Simulation summary

PBEsol predicts that MgCdS2 (I-42d) has a net moment m per formula unit of 0.00 μB. r2SCAN predicts that Lu10MgMn12C18 (I-43m) has a net moment m per formula unit of 0.00 μB.